Calculated properties

With Boltzmann equation in r²SCAN, with Ga's mass set to 27, we obtain for Be2GaF7 in R-3, rhombohedral (temperature: 300, grain: 20, mass of: Ga, mass: 27.0) an average lattice thermal conductivity at 300 K for a grain size of 20 nm (BTE, r2SCAN, atomic mass of one element modified) of 3.35 W/(m·K).
Calculations on K2ZnSiTe4 in I-42m, tetragonal with r²SCAN+rVV10 shifted to the HSE06 gap yield a refractive index in the long-wavelength limit of 2.57, an electronic part of the relative permittivity (εel) of 6.58, an optical constant n at 589 nm of 2.86, an optical anisotropy Δn in the long-wavelength limit of 0.285, a birefringence Δn at 589 nm of 0.355 and a direct absorption edge (α = 1 μm⁻¹) of 2.39 eV.